DFT results

Rh2FeAl in P4/mmm was studied in r2SCAN, where its electron occupation of the 4d subshell per rhodium atom equals 8.5, its Rh 4d-band center vs. EF (occupied states) equals -3.25 eV, its electron occupation of the 3d subshell per iron atom equals 6.4, its Fe 3d-band center vs. EF (occupied states) equals -4.08 eV, its electron occupation of the 3p subshell per aluminum atom equals 2.2 and its Al 3p-band center vs. EF (occupied states) equals -4.35 eV. Within r2SCAN, Ca8Ag2Al in C2/m is found to have an electron occupation of the 4d subshell per silver atom of 9.9, an Ag 4d-band center vs. EF (occupied states) of -5.18 eV, an electron occupation of the 3p subshell per aluminum atom of 3.7 and an Al 3p-band center vs. EF (occupied states) of -1.12 eV. VS2 in R-3m was studied in r²SCAN+rVV10, where its electron occupation of the 3d subshell per vanadium atom equals 3.7, its V 3d-band center vs. EF (occupied states) equals -2.97 eV, its electron occupation of the 3p subshell per sulfur atom equals 4.4 and its S 3p-band center vs. EF (occupied states) equals -3.48 eV. Within r2SCAN, HfZrAu2Ga2 in P-6m2 is found to have an electron occupation of the 5d subshell per hafnium atom of 3.0, a Hf 5d-band center vs. EF (occupied states) of -2.95 eV, an electron occupation of the 4d subshell per zirconium atom of 3.1, a Zr 4d-band center vs. EF (occupied states) of -2.44 eV, an electron occupation of the 5d subshell per gold atom of 9.4 and an Au 5d-band center vs. EF (occupied states) of -5.83 eV. Within r2SCAN, Rb2PtClF3 in Amm2 is found to have an electron occupation of the 2p subshell per fluorine atom of 5.7 and an occupied F 2p band center relative to the valence band maximum of -4.38 eV. Within r2SCAN, CoNi2CuAl4 in R-3m is found to have an electron occupation of the 3p subshell per aluminum atom of 2.4 and an Al 3p-band center vs. EF (occupied states) of -4.59 eV. alluaudite Na2MnFe2(PO4)3 was studied in r²SCAN+U, where its electron occupation of the 2p subshell per oxygen atom equals 5.1 and its occupied O 2p band center relative to the valence band maximum equals -4.58 eV. C9H9ClO in Fdd2 was studied in r²SCAN+rVV10, where its electron occupation of the 3p subshell per chlorine atom equals 5.1 and its occupied Cl 3p band center relative to the valence band maximum equals -3.03 eV. Within r²SCAN+rVV10, C6H4AgN5 in P-1 is found to have an electron occupation of the 4d subshell per silver atom of 9.9, an occupied Ag 4d band center relative to the valence band maximum of -1.68 eV, an electron occupation of the 2p subshell per carbon atom of 2.7, an occupied C 2p band center relative to the valence band maximum of -5.49 eV, an electron occupation of the 2p subshell per nitrogen atom of 3.3 and an occupied N 2p band center relative to the valence band maximum of -4.45 eV. Within r²SCAN+rVV10, SrHgAl2Br8 in R-3 is found to have an electron occupation of the 5d subshell per mercury atom of 10, an occupied Hg 5d band center relative to the valence band maximum of -3.84 eV, an electron occupation of the 3p subshell per aluminum atom of 1.5, an electron occupation of the 4p subshell per bromine atom of 5.5 and an occupied Br 4p band center relative to the valence band maximum of -2.93 eV. Within r²SCAN+rVV10, C18H26F12HgN2P2S2 in P-1 is found to have an electron occupation of the 2p subshell per fluorine atom of 5.6 and an occupied F 2p band center relative to the valence band maximum of -5.05 eV. CoPd2 in Immm was studied in r2SCAN, where its electron occupation of the 3d subshell per cobalt atom equals 7.6, its Co 3d-band center vs. EF (occupied states) equals -2.77 eV, its electron occupation of the 4d subshell per palladium atom equals 9.3 and its Pd 4d-band center vs. EF (occupied states) equals -3.01 eV. MgPt5Te in P4/mmm was studied in r2SCAN, where its electron occupation of the 5d subshell per platinum atom equals 9.1, its Pt 5d-band center vs. EF (occupied states) equals -3.48 eV, its electron occupation of the 5s subshell per tellurium atom equals 1.7, its Te 5s-band center vs. EF (occupied states) equals -13.44 eV, its electron occupation of the 5p subshell per tellurium atom equals 4.0 and its Te 5p-band center vs. EF (occupied states) equals -5.77 eV. Within r2SCAN, Ag3Cl3F2 in Cm is found to have an electron occupation of the 4d subshell per silver atom of 9.6, an occupied Ag 4d band center relative to the valence band maximum of -2.74 eV, an electron occupation of the 3p subshell per chlorine atom of 5.4, an occupied Cl 3p band center relative to the valence band maximum of -3.19 eV, an electron occupation of the 2p subshell per fluorine atom of 5.7 and an occupied F 2p band center relative to the valence band maximum of -3.14 eV. MgCu4Ag in F-43m was studied in r2SCAN, where its electron occupation of the 3d subshell per copper atom equals 9.8, its Cu 3d-band center vs. EF (occupied states) equals -3.03 eV, its electron occupation of the 4d subshell per silver atom equals 9.9 and its Ag 4d-band center vs. EF (occupied states) equals -5.13 eV. Y2ScRh4Ge3 in P-4m2 was studied in r2SCAN, where its electron occupation of the 4s subshell per germanium atom equals 1.4, its Ge 4s-band center vs. EF (occupied states) equals -9.40 eV, its electron occupation of the 4p subshell per germanium atom equals 2.9 and its Ge 4p-band center vs. EF (occupied states) equals -3.53 eV. BaSrAuZn in F-43m was studied in r2SCAN, where its electron occupation of the 5p subshell per barium atom equals 6.0, its Ba 5p-band center vs. EF (occupied states) equals -13.91 eV, its electron occupation of the 5d subshell per gold atom equals 9.9, its Au 5d-band center vs. EF (occupied states) equals -4.33 eV, its electron occupation of the 3d subshell per zinc atom equals 10 and its Zn 3d-band center vs. EF (occupied states) equals -7.42 eV. TiCuSi2 in P4/nmm was studied in r2SCAN, where its electron occupation of the 3d subshell per titanium atom equals 3.2, its Ti 3d-band center vs. EF (occupied states) equals -1.91 eV, its electron occupation of the 3d subshell per copper atom equals 9.7, its Cu 3d-band center vs. EF (occupied states) equals -3.72 eV, its electron occupation of the 3p subshell per silicon atom equals 3.0 and its Si 3p-band center vs. EF (occupied states) equals -3.72 eV. YFe2Ga in Pmma was studied in r2SCAN, where its electron occupation of the 4d subshell per yttrium atom equals 2.2, its Y 4d-band center vs. EF (occupied states) equals -2.28 eV, its electron occupation of the 3d subshell per iron atom equals 6.8, its Fe 3d-band center vs. EF (occupied states) equals -2.43 eV, its electron occupation of the 4s subshell per gallium atom equals 1.3 and its Ga 4s-band center vs. EF (occupied states) equals -6.75 eV. ZnCrPuO6 in P-31c was studied in r²SCAN+U, where its electron occupation of the 3d subshell per zinc atom equals 9.9, its occupied Zn 3d band center relative to the valence band maximum equals -5.20 eV, its electron occupation of the 3d subshell per chromium atom equals 4.0, its occupied Cr 3d band center relative to the valence band maximum equals -2.52 eV, its electron occupation of the 6d subshell per plutonium atom equals 1.6 and its occupied Pu 6d band center relative to the valence band maximum equals -4.62 eV. C9H15N9OZn in Cc was studied in r²SCAN+rVV10, where its electron occupation of the 3d subshell per zinc atom equals 9.9, its occupied Zn 3d band center relative to the valence band maximum equals -4.66 eV, its electron occupation of the 2p subshell per carbon atom equals 2.8, its occupied C 2p band center relative to the valence band maximum equals -4.68 eV, its electron occupation of the 2p subshell per oxygen atom equals 4.7 and its occupied O 2p band center relative to the valence band maximum equals -2.71 eV. CeMgGa in P-62m was studied in r2SCAN, where its electron occupation of the 4p subshell per gallium atom equals 2.8 and its Ga 4p-band center vs. EF (occupied states) equals -1.57 eV. Within r2SCAN, Sc2ZrRh3Si3 in Amm2 is found to have an electron occupation of the 3d subshell per scandium atom of 1.9, a Sc 3d-band center vs. EF (occupied states) of -2.34 eV, an electron occupation of the 4d subshell per zirconium atom of 3.0, a Zr 4d-band center vs. EF (occupied states) of -2.68 eV, an electron occupation of the 4d subshell per rhodium atom of 8.3 and a Rh 4d-band center vs. EF (occupied states) of -3.11 eV. Within r2SCAN, CsRb2Np3O12 in R-3m is found to have an electron occupation of the 5f subshell per neptunium atom of 3.5, an occupied Np 5f band center relative to the valence band maximum of -2.16 eV, an electron occupation of the 2p subshell per oxygen atom of 4.4 and an occupied O 2p band center relative to the valence band maximum of -2.29 eV.